At the optB88-vdW level, CoNi₃S₄ (P4̄3m, #215) shows a unit-cell volume (8 atoms) of 132.2 Å³.

According to MACE-MPA-0 (machine-learned potential), Hg₂O (Pn3̄m, #224) has a conventional cell volume of 148.6 Å³, a number of formula units Z of 2 and a volume per atom of 24.77 Å³.